Simulation summary

K(110)/baddeleyite-type HfO2(001) interface | r²SCAN+rVV10 | metal–substrate distance 2.02 angstrom
Au(001)/polar orthorhombic hafnia-type HfO2(210) interface | r²SCAN+rVV10 | metal–substrate distance 2.05 angstrom
NiAl(110)/Al-terminated LiAlO2(101) interface | r²SCAN+rVV10 | metal–substrate distance 1.67 angstrom